Simulation summary

compound, space group, system, method, remark, result
zinc-blende GaAs, -, zirconium substitutional on gallium (Zr_Ga), r²SCAN with HSE06 band edges, -, number of unpaired spins in charge state +1 0.00; number of unpaired spins in charge state 0 1
Ni5AgCu4Bi2, Cm, -, optB88-vdW, doubtful: it includes the strain energy of another functional's geometry, formation enthalpy 0.28 eV/atom
InAsSe, Pnma, p-type carriers, HSE06 + spin-orbit coupling, -, "S (300 K, doping 1e+18 cm⁻³) 513 uV/K; S (300 K, doping 1e+19 cm⁻³) 319 uV/K; S (300 K, doping 1e+20 cm⁻³) 157 uV/K; S (300 K, doping 1e+21 cm⁻³) 48 uV/K"
o-HfO2, Pca21, strontium-fluorine pair (Sr_Hf–F_O), HSE06 hybrid DFT, the host may rearrange around F_O–Sr_Hf(+1), (+1/-1) defect level above the top of the valence band 1.03 eV; (+1/-1) defect level below the bottom of the conduction band 5.05 eV